First-principles data

formula & space group & theory & bulk modulus [GPa] \\
\hline
Ti2CrAl5 & No. 123 & DFT-PBEsol & 128 \\
W3Si4 & No. 139 & DFT-r2SCAN & 247 \\
Sr14Ge11N6 & No. 31 & r2SCAN+rVV10 & 52 \\
TiAuAl & F-43m & DFT-r2SCAN & 131 \\